[DFT-r2SCAN] cubic WTi in Fd-3m, #227: zero-point volume expansion = 0.18 % of volume, mean atomic volume V_at (T = 300 K) = 16.20 Å³/atom, density ρ at room temperature = 11.88 g/cm3, B_static = 193 GPa, bulk modulus at 0 K = 192 GPa, bulk modulus at room temperature = 190 GPa